DFT results

Calculations on ThTeS (space group No. 62) with r²SCAN+rVV10 shifted to the HSE06 gap yield a static index of refraction (electronic only) of 3.26, an electronic contribution to the dielectric constant of 10.6, a refractive index at 589 nm of 3.79, an optical anisotropy Δn in the long-wavelength limit of 0.105, a double refraction for 589 nm light of 0.207 and a direct optical absorption onset E_onset at 1 μm⁻¹ of 1.76 eV.

With PBEsol, we obtain for LaAgAs (space group No. 187) a lowest zone-centre optic mode frequency (negative when imaginary) of 58.72 cm⁻¹.